DFT results

solid solution of 40 mol% AlAs in GaAs, Be-doped at a level of 10^19.5 cm⁻³, after growth at 900 °C with anion share 0.55 by r²SCAN -> log₁₀ of the solute saturation concentration in cm⁻³ 20.44, chemical potential excess over saturation -0.478 eV
40% CuGaS₂-alloyed CuGaSe₂:Be (N_Be = 10^17.5 cm⁻³, T_growth = 950 °C, anion share = 1, Cu share = 0.8) by r²SCAN -> log₁₀ of the solute saturation concentration in cm⁻³ 21.01
InP (dopant: Mg, doping density: 10^18.4/cm³, growth: 1000 °C at anion share 0.7) by HSE (33% exact exchange) defect and phase energies in mass action -> log₁₀ of the solute saturation concentration in cm⁻³ 19.55, chemical potential excess over saturation -0.262 eV